DFT results

Calculations on monoclinic Li$_{2}$HfO$_{3}$ (space group #15) with DFT-r2SCAN yield an elastic constant (C46) of -23.0 GPa.